Computed values

At the DFT-PBEsol level, MoPN (P3m1) (temperature: 300) shows a largest principal value of the PBEsol BTE lattice thermal conductivity tensor at 300 K of 120.24 W m-1 K-1, a directionally averaged isotopically pure lattice thermal conductivity κ_lat at 300 K from the Boltzmann transport equation with the PBEsol functional of 120.64 W m-1 K-1, a τ_4ph⁻¹/τ_tot⁻¹ of heat-carrying modes (300 K, BTE, PBEsol) of 1 % and a phonon mean free path at 50% cumulative lattice thermal conductivity at 300 K (BTE, PBEsol) of 164.7 nm.
According to DFT-PBEsol, ordered Ga0.2Al0.8N (P3m1) (temperature: 300) has a largest principal value of the PBEsol BTE lattice thermal conductivity tensor at 300 K of 160.56 W m-1 K-1, a lattice thermal conductivity along the least conductive direction at 300 K (BTE, PBEsol) of 52.15 W m-1 K-1, a ratio of highest to lowest directional lattice thermal conductivity at 300 K from the Boltzmann transport equation with PBEsol of 3.08, a directionally averaged isotopically pure lattice thermal conductivity κ_lat at 300 K from the Boltzmann transport equation with the PBEsol functional of 128.14 W m-1 K-1, a mean relative phonon linewidth at 300 K (BTE, PBEsol) of 0.2 % and a phonon mean free path at 50% cumulative lattice thermal conductivity at 300 K (BTE, PBEsol) of 132.6 nm.